HSE12 run on Sn2SeTe, freestanding sheet, biaxially strained in plane by -2.4% finished: computed band gap = 0.5 eV
M06 run on cubic yttrium scandium fluoride YScF6 [Fm-3m, #225] finished: computed band gap = 8.5 eV